DFT results

Calculations on tetragonal Pt3Fe2Mn (space group P4/mmm, #123) with HSE06 (remark: not the ground state) yield a unit cell volume of 88.83 Å³ and a number of formula units Z of 1.